DFT results

## Cs2Rb3Br5 (C2/m), O substituting for Br, Wyckoff 4i, x = 0.21, y = 0, z = 0.3, growth conditions giving the defect its lowest formation energy
r2SCAN+rVV10 with HSE06 band edges results
formation energy at the VBM for charge state +2: -0.66 eV
formation energy at the VBM for charge state +1: -0.63 eV
formation energy at the VBM for charge state 0: 0.79 eV
formation energy at the VBM for charge state -1: 4.04 eV

## löllingite (iron diarsenide), O substituting for As, in the growth limit that most favours this defect
r2SCAN with HSE06 band edges results
formation energy at the VBM for charge state +1: 1.81 eV
formation energy at the VBM for charge state 0: 2.73 eV

## SrCuInS3 (P21/m), In vacancy, in the growth limit that most favours this defect
r2SCAN with HSE06 band edges results
formation energy at the VBM for charge state +1: 2.35 eV
formation energy at the VBM for charge state -3: 3.36 eV

## Ba2Si5N8 (Pmn21), C substituting for N, lattice site 2a (0 0.58 0.1), growth environment most favourable for its incorporation
r2SCAN with HSE06 band edges results
remark: further charges may be stable
formation energy at the VBM for charge state 0: 1.56 eV
formation energy at the VBM for charge state -1: 3.00 eV

## HfO2 (Pca21), interstitial Ar, in the growth that favours it most
r2SCAN with HSE06 band edges results
formation energy at the VBM for charge state -2: 17.20 eV

## Li5TlO4 (P42/nmc), Cl substituting for O, 8g site at (0.25, 0.64, 0.02), under growth conditions most favorable to the defect
r2SCAN with HSE06 band edges results
remark: further charges may be stable
formation energy at the VBM for charge state +1: -1.07 eV

## yttrium carbodiimide (C2/m), Mg substituting for Y, in equilibrium with the host's decomposition products
r2SCAN with HSE06 band edges results
remark: further charges may be stable
formation energy at the VBM for charge state 0: 2.79 eV
formation energy at the VBM for charge state -1: 3.83 eV

## BaAg2SnSeS3 (P1), N substituting for Se, in the growth limit that most favours this defect
r2SCAN+rVV10 with HSE06 band edges results
formation energy at the VBM for charge state 0: 3.58 eV
formation energy at the VBM for charge state -1: 3.63 eV